Computed values

We ran r2SCAN on YCu3Ga2Rh2O12 (Pn-3) and found that its cell volume is 394.8 Å³ and its number of formula units Z is 2.
We ran r2SCAN+D4 on hafnium tritelluride (HfTe3) (P21/m) and found that its volume of the unit cell is 236.0 Å³ and its number of atoms in the cell is 8.
We ran PET-OMat-S (machine-learned potential) on Ga3Al2Bi3Sb2 (C2) and found that its volume of the conventional unit cell is 643.7 Å³ and its number of atoms in the cell is 20.
We ran r2SCAN on InAlN2 (Pmc21) and found that its cell volume is 102.1 Å³ and its number of formula units Z is 2.
We ran r2SCAN on the Tc-Al compound TcAl (P4/mmm) and found that its volume of the unit cell is 28.44 Å³, its number of atoms in the cell is 2 and its volume per atom is 14.22 Å³.
We ran PET-OMAD-S (machine-learned potential) on the La-Pt-Ga compound LaPtGa3 (Fmm2) and found that its conventional cell volume is 390.4 Å³, its number of atoms in the cell is 20 and its volume per atom is 19.52 Å³.
We ran rMS-RPBEl on the Pd-Cu-Ni-Sn compound PdCuNiSn2 (P3m1) and found that its volume of the unit cell is 86.34 Å³, its number of atoms in the cell is 5 and its volume per atom is 17.27 Å³.
When Sc2TaC3 (Immm) is calculated with r2SCAN, the cell volume (12 atoms) is 143.4 Å³ and the volume per atom is 11.95 Å³.